- Pd2 Y1 (Cmcm, #63): r²SCAN unscreened Drude ħω_p 4.35 eV, lowest bare plasma energy over all polarisations 4.02 eV, lowest plasmon energy 10.07 eV, solar absorptivity of the opaque material 49 %, visible light transmission (VLT) through a 10 nm film 28 %, width of the hyperbolic region 0.00 eV
- Cu1 Rh5 Ti4 (P4/mmm, #123): r²SCAN unscreened Drude ħω_p 3.83 eV, lowest bare plasma energy over all polarisations 2.01 eV, lowest plasmon energy 11.14 eV, solar absorptivity of the opaque material 44 %, visible light transmission (VLT) through a 10 nm film 19 %, width of the hyperbolic region 0.00 eV
- La2 Pd2 Pt4 Si1 (I4/mmm, #139): r²SCAN unscreened Drude ħω_p 3.34 eV, lowest bare plasma energy over all polarisations 3.10 eV, lowest plasmon energy 11.63 eV, plasmonic quality factor −ε$_{1}$/ε$_{2}$ at 633 nm 0.13, solar absorptivity of the opaque material 44 %, visible light transmission (VLT) through a 10 nm film 28 %
- Ca2TaIr4Ga3 (P-4m2): r²SCAN unscreened Drude ħω_p 3.45 eV, lowest bare plasma energy over all polarisations 2.14 eV, lowest plasmon energy 15.14 eV, plasmonic quality factor −ε$_{1}$/ε$_{2}$ at 633 nm 0.18, solar absorptivity of the opaque material 45 %, visible light transmission (VLT) through a 10 nm film 30 %
- GdScZn4 (P6/mmm): r²SCAN unscreened Drude ħω_p 4.32 eV, lowest bare plasma energy over all polarisations 3.92 eV, lowest plasmon energy 13.51 eV, plasmonic quality factor −ε$_{1}$/ε$_{2}$ at 633 nm 0.44, solar absorptivity of the opaque material 42 %, visible light transmission (VLT) through a 10 nm film 38 %
- Ag3 Mg4 Ni1 (P4/mmm, #123): r²SCAN unscreened Drude ħω_p 7.31 eV, lowest bare plasma energy over all polarisations 6.69 eV, lowest plasmon energy 8.95 eV, plasmonic quality factor −ε$_{1}$/ε$_{2}$ at 633 nm 0.61, solar absorptivity of the opaque material 22 %, visible light transmission (VLT) through a 10 nm film 22 %
- Bi1 La2 Pt4 Sb3 (P-4m2, #115): r²SCAN unscreened Drude ħω_p 3.78 eV, lowest bare plasma energy over all polarisations 2.82 eV, lowest plasmon energy 13.03 eV, solar absorptivity of the opaque material 44 %, visible light transmission (VLT) through a 10 nm film 27 %, width of the hyperbolic region 0.00 eV
- ScSe (scandium monoselenide) (P6$_{3}$/mmc, #194): r²SCAN unscreened Drude ħω_p 1.84 eV, lowest bare plasma energy over all polarisations 1.64 eV, lowest plasmon energy 1.82 eV, interband absorption onset energy 0.32 eV, transparency window width above the plasmon energy 0.00 eV, solar absorptivity of the opaque material 57 %